DFT results

Formula, Space group, Functional, Result
CaAgNi4, I-4m2, r²SCAN, unit cell volume (12 atoms) 165.2 Å³
Rb2NaGaF6, Fm-3m, r²SCAN, unit cell volume (Z = 4) 588.0 Å³
LuBiO4, C2/c, GGA-PBEsol, unit cell volume 302.9 Å³; number of formula units Z 4
BaMgIn6, P4/mmm, r²SCAN, unit cell volume 232.1 Å³; number of atoms in the cell 8; volume per atom 29.01 Å³
ordered Cd0.8Zn0.2O, I4, MACE-MPA-0 (machine-learned potential), unit cell volume (20 atoms) 258.7 Å³; volume per atom 12.94 Å³
Sc3Cu5, P4/mmm, r²SCAN, unit cell volume 123.0 Å³; number of atoms in the cell 8; volume per atom 15.38 Å³
Cu2SiSe3, Cmc21, GGA-PBEsol, unit cell volume 486.1 Å³; number of atoms in the cell 24; volume per atom 20.25 Å³
TaGe, F-43m, GGA-PBE, unit cell volume (8 atoms) 200.2 Å³
rutile HfO2, -, SevenNet-0 (machine-learned potential), unit cell volume 76.31 Å³; number of atoms in the cell 6
Ti3Pt3PbSi2, Imm2, GGA-PBEsol, unit cell volume (18 atoms) 320.7 Å³; volume per atom 17.81 Å³
Ge3Si7C2, Cm, GFN1-xTB (tight binding), unit cell volume (24 atoms) 440.2 Å³; volume per atom 18.34 Å³
Tl6SI4, P4/mnc, r2SCAN0, unit cell volume 858.7 Å³; number of formula units Z 2; volume per atom 39.03 Å³
layered perovskite LiLaNb2O7, I-4m2, GGA-PBEsol, unit cell volume (22 atoms) 293.6 Å³
Co, Fm-3m, DFT-LDA, unit cell volume 40.49 Å³; number of atoms in the cell 4
ZrMn3CoCu, R3m, GGA-PBEsol, "unit cell volume (hexagonal axes, Z = 3) 222.9 Å³"
CdSe, P63/mmc, r²SCAN, unit cell volume (4 atoms) 93.13 Å³
SrAgSF, P4/nmm, HSEsol, unit cell volume 145.6 Å³; number of atoms in the cell 8
Ca7BeZn16Sb16, P3m1, HSEsol, unit cell volume (40 atoms) 993.2 Å³
BaLaZn3In, P3m1, r2SCAN+SOC, unit cell volume (Z = 1) 163.0 Å³
half-Heusler ZrCoSb, -, PET-OMat-S (machine-learned potential), unit cell volume 226.4 Å³; number of atoms in the cell 12
LiMg2In3, Pmma, r²SCAN, unit cell volume (Z = 2) 261.5 Å³; volume per atom 21.79 Å³
WMoTe4, Cm, PBE+D3(BJ), unit cell volume 292.7 Å³; number of formula units Z 2; volume per atom 24.39 Å³
Zr3AlC, Pm-3m, r²SCAN, unit cell volume (Z = 1) 92.25 Å³
Cu2Hg(CN)4, P1, r2SCAN+rVV10, unit cell volume 183.1 Å³; number of atoms in the cell 11